DFT (PBE) run on Ge2SSeTe2 [C2/m] finished: unit cell volume = 635.5 Å³, number of formula units Z = 4
r2SCAN meta-GGA run on CeCoSb3 [#57] finished: unit cell volume = 957.2 Å³, number of formula units Z = 8
HSE12 run on molybdenum mononitride (MoN) [#194] finished: unit cell volume = 77.76 Å³, number of atoms in the cell = 8, volume per atom = 9.720 Å³
r2SCAN meta-GGA run on zirconium monoboride (ZrB) [#62] finished: unit-cell volume (8 atoms) = 108.7 Å³
r²SCAN+rVV10 run on Cd4Te3S [P-4m2] finished: conventional cell volume (8 atoms) = 255.6 Å³
rev-vdW-DF2 run on Ti2SnS6 [P-3m1] finished: unit cell volume (Z = 1) = 182.7 Å³
PET-MAD-S 1.6 (machine-learned potential) run on ZrTaWC3 [#164] finished: unit cell volume (12 atoms) = 137.0 Å³
r2SCAN meta-GGA run on alpha-alumina [#167] finished: cell volume (hexagonal axes) = 255.0 Å³, number of formula units Z = 6
DFT (PBEsol) run on CaInAlTe4 [#125] finished: cell volume V = 447.6 Å³, number of formula units Z = 2, volume per atom = 31.97 Å³
r²SCAN+D4 run on Sr2CdTeO6 [#12] finished: unit cell volume = 273.3 Å³, number of atoms in the cell = 20, volume per atom = 13.66 Å³
SevenNet-0 (machine-learned potential) run on Zr2TiGeO8 [#8] finished: cell volume V = 329.3 Å³, number of atoms in the cell = 24
WC run on Mg2AgInSe4 [Cm] finished: conventional cell volume = 434.6 Å³, number of atoms in the cell = 16